{"formula": "intermetallic Y₂Ga₃", "sg": "Fdd2, no. 43", "xc": "DFT-r2SCAN", "Vzz(Y) [×10²¹ V/m²]": -1.11, "EFG asymmetry (Y)": 0.45}
{"formula": "intermetallic LaHfPd₂", "sg": "P4/mmm, no. 123", "xc": "DFT-r2SCAN", "Vzz(La) [×10²¹ V/m²]": -23.4, "EFG asymmetry (La)": 0.00, "magnitude of the La quadrupole coupling constant [MHz]": 116, "max. NQR freq. (La) [MHz]": 25.0, "Vzz(Hf) [×10²¹ V/m²]": 14.5, "EFG asymmetry (Hf)": 0.00}